Computed values

Formula	Space group	Method	Remark	Result	measured
InTa$_2$Se$_4$	Pmm2	r2SCAN+rVV10	-	density ρ 7.72 g cm⁻³; formation energy with respect to competing phases 1 meV atom⁻¹; E$_{coh}$ per atom 5.09 eV per atom; DOS at the Fermi level 0.30 per eV per atom	-
BiSb	Pnma	r2SCAN+D4	-	density ρ 8.08 g cm⁻³; formation energy with respect to competing phases 47 meV atom⁻¹; DOS at the Fermi level 0.08 per eV per atom	BiSb (R-3m): density = 8.392 g/cm³ (284.15 K, specific gravity of Bi-Sb alloy)
ZrCoH3	Cmcm	r²SCAN	-	density ρ 6.37 g cm⁻³; formation energy with respect to competing phases -62 meV atom⁻¹; E$_{coh}$ per atom 3.93 eV per atom; DOS at the Fermi level 0.20 per eV per atom	density = 6.5 g/cm³
NaLi3Sr2S4	Cm	r²SCAN	-	density ρ 2.667 g cm⁻³; mean nearest-neighbour distance 2.619 angstrom; unit-cell parameter a 15.73 angstrom; b-axis length 4.228 angstrom; c-axis lattice parameter 7.345 angstrom; ∠(a, c) of the conventional cell 117.7 deg	-
amorphous Hf53Sc27Si11Zr9 oxide	-	r2SCAN+rVV10	a learned potential made the glass	density ρ 6.847 g cm⁻³; tensile modulus 128.099 GPa; avg. CN of cations 5.944; mean bond distance 2.068 angstrom; per-atom formation energy -3.632 eV per atom	-
BaPt$_2$Sn	P6$_3$/mmc	r²SCAN	-	density ρ 10.36 g cm⁻³; formation energy with respect to competing phases 69 meV atom⁻¹; E$_{coh}$ per atom 4.96 eV per atom; DOS at the Fermi level 0.47 per eV per atom	-
Na$_2$HgGeS$_4$	Pmn2$_1$	r²SCAN	-	density ρ 3.65 g cm⁻³; formation energy with respect to competing phases 35 meV atom⁻¹; E$_{coh}$ per atom 3.06 eV per atom	-
TaRuSb	F$\bar{4}$3m	r²SCAN	-	density ρ 11.51 g cm⁻³; formation energy with respect to competing phases -134 meV atom⁻¹; E$_{coh}$ per atom 6.06 eV per atom	-